1. In2TeSe2 (space group I41md, tetragonal): r²SCAN+rVV10 shortest In–Se distance 2.59 Å, shortest In–Te distance 2.74 Å
2. In5Se (space group P4/mmm, tetragonal): r²SCAN elastic constant C11 62.5 GPa, elastic constant C12 25.0 GPa, elastic constant C13 20.3 GPa, elastic constant C33 49.3 GPa, elastic constant C44 9.0 GPa, elastic constant C66 3.8 GPa
3. CaCuO2 (space group Cmmm, orthorhombic): HSE high-frequency relative permittivity 5.50, index of refraction 2.35, n_max − n_min 0.514, reflectivity below the band gap 0.162, electronic polarisability 6.88 Å³ per formula unit
4. Ba2Ca2BiSbS (space group I4mm): r²SCAN shifted to the HSE06 gap + spin-orbit coupling n_⊥c (λ = 589 nm) 3.52, refractive index at 589 nm for light polarized along c 3.79